[LDA] monoclinic HfCl4 (P2/c): unit cell volume = 246.1 Å³, number of formula units Z = 2, volume per atom = 24.61 Å³